Simulation summary

Formula & Space group & Case & Method & Remark & Result \\
\hline
rhombohedral HgZnSeS & R3m, #160 & - & r2SCAN and r2SCAN+rVV10 & - & total (electronic + ionic) dielectric constant 14 \\
cubic Cs$_{2}$CaMnF$_{6}$ & Fm-3m, #225 & - & r2SCAN+U shifted to the HSE06 gap & - & n$_{∞}$ 1.54; high-frequency dielectric constant 2.37; refractive index n (λ = 589 nm) 1.55; Abbe coefficient 83; direct-transition absorption onset at α = 1 × 10⁴ cm⁻¹ 7.53 eV; computed blueshift of the absorption onset from the bandgap 1.54 eV \\
Ca2LaNbO6 & Pc & - & r2SCAN meta-GGA & - & Nb a-axis RMS displacement at 298 K 0.064 Å; rms vibrational amplitude of Nb in the b direction at 298 K 0.063 Å; root mean square atomic displacement (Nb, ∥ c, 298 K) 0.065 Å; O a-axis RMS displacement at 298 K 0.093 Å; rms vibrational amplitude of O in the b direction at 298 K 0.092 Å; root mean square atomic displacement (O, ∥ c, 298 K) 0.101 Å \\
trigonal Mo$_{3}$CrGa$_{2}$C$_{2}$ & P3m1, #156 & - & r2SCAN meta-GGA & - & saturation magnetization 0.27 T; spin polarization of the density of states at the Fermi level -14 % \\
CaPtAl6 & P4/mmm & - & r2SCAN meta-GGA & - & unscreened Drude ħω_p 5.17 eV; smallest principal value of unscreened ħω_p 4.62 eV; lowest plasmon excitation energy 14.95 eV; opaque-surface solar absorptance α$_{sol}$ 40 %; VLT (10 nm film) 21 %; spectral extent of optical hyperbolicity 0.00 eV \\
Fm-3m Al(111) on Pnma Sr2Si(010) & - & - & r2SCAN+rVV10 with HSE06 band edges & this method failed a lab check: a barrier's change between two metals on one substrate & electron Schottky barrier 0.343 eV; hole Schottky barrier 0.448 eV \\
monoclinic V$_{3}$Se$_{4}$(20-1) surface & C2/m, #12 & terminated by Se over VSe & r2SCAN meta-GGA & - & surface energy per unit area 0.4 J/m2 \\
rhombohedral Sn$_{4}$GeTe$_{4}$Se & R3m, #160 & conduction electrons & r2SCAN + spin-orbit coupling & The undoped crystal's own electrons and holes change the coefficient by 10 μV/K or more up to 10¹⁸ per cm³ at 300 K, up to 10¹⁹ at 600 K and up to 10²⁰ at 900 K, and the second set's often at heavier doping and lower temperature too. Those values hang on the gap, and on giving electrons and holes the same relaxation time. r2SCAN usually makes a gap too narrow. HSE06 gives these bands a gap of 0.17 eV & thermoelectric power (TEP) at 600 K with doping of 1e+18 per cubic centimetre -65 μV K⁻¹; thermoelectric power (TEP) at 600 K with doping of 1e+19 per cubic centimetre -186 μV K⁻¹; thermoelectric power (TEP) at 600 K with doping of 1e+20 per cubic centimetre -180 μV K⁻¹ \\